DFT results

Q: What does MS0 give for a (100)-oriented surface of Pd-Au compound Pd4Au5 [I4/mmm] (8.5 Å thick film) (remark: doubtful: it includes the strain energy of another functional's geometry)?
A: The E_surf is 1.60 J m⁻².

Task: estimate the r2SCAN meta-GGA result for AgLi2SiF8 [Cmmm].
Answer: ⟨V_Bader⟩(Li) 3.2 Å³, ⟨V_Bader⟩(Ag) 15.2 Å³, ⟨V_Bader⟩(Si) 2.3 Å³ and ⟨V_Bader⟩(F) 13.4 Å³

Task: estimate the HSE06 hybrid DFT result for the complex formed by an oxygen vacancy and substitutional zirconium on the lanthanum site in A-lanthanum(III) oxide.
Answer: transition level ε(+3/+2) measured from the VBM 4.05 eV, transition level ε(+3/+2) measured down from the CBM 1.26 eV, transition level ε(+2/+1) measured from the VBM 4.12 eV and transition level ε(+2/+1) measured down from the CBM 1.19 eV

Task: estimate the r²SCAN + SOC result for CsBaAu3H6 (cesium barium gold hydride) [R3].
Answer: spin splitting of the valence band 160 meV, magnitude of the conduction-band spin splitting 20 meV and spin-splitting strength α in the conduction band 0.27 eV Å

Q: What does r2SCAN meta-GGA give for CdPb2Sn2Te5 (cadmium lead tin telluride) [Imm2] (cell parameters taken from MgPb2Sn2Te5)?
A: The frequency of the lowest Γ-point optical mode (negative values denote imaginary frequencies) is -38.77 cm^-1.

Task: estimate the r2SCAN meta-GGA result for Cu2CdO4 [I41/a].
Answer: total magnetic moment per atom 0.00 μB/atom

Q: What does r²SCAN+U+rVV10 and HSE06 give for CoTa2F12 (cobalt tantalum fluoride) [P-1]?
A: The ωLO,max is 742 cm^-1.

Task: estimate the r²SCAN+U result for MgMnGaO4 (magnesium manganese gallium oxide) [P4122].
Answer: band gap pressure coefficient -6.7 meV/GPa, computed change in band gap per unit volumetric strain 1.11 eV, computed change in the smallest direct energy gap per unit volumetric strain 1.10 eV, relative change in magnetic moment per unit volumetric strain, (dM/M)/(dV/V) 0.26 and modulus of hydrostatic compression 167 GPa